Ba2C2O (space group P-3m1); DFT-PBE; cell volume (Z = 1): 110.1 Å³; volume per atom: 22.01 Å³
ScNbO4 (space group Cmmm); DFT-r2SCAN; cell volume: 142.4 Å³; number of formula units Z: 2
Zn2Si2PAs3 (space group C2); DFT-r2SCAN; cell volume (16 atoms): 332.5 Å³
wurtzite-stannite Cu2ZnSnS4; DFT-r2SCAN; cell volume (Z = 2): 317.3 Å³